Compound, Space group, System, Functional, Computed band gap [eV]
TaSn, No. 139, -, DFT (r2SCAN), 0.00
MnNiIrAl, No. 216, -, DFT (r2SCAN), 0.00
In4GeBi2Te, I-42m, on the lattice of In4GeSb2Te, DFT (r2SCAN), 0.00
InAl4P3As2, Imm2, -, vdW-DF-cx, 1.47
Cu2NiSn, P4/mmm, -, hybrid DFT (HSE06), 0.00
WTc2Co9, No. 164, without spin polarization, DFT (r2SCAN), 0.00
FrAl(SO4)2, P-3, -, hybrid DFT (HSE06), 7.39
KZn4P3, No. 166, -, hybrid DFT (HSE06), 1.20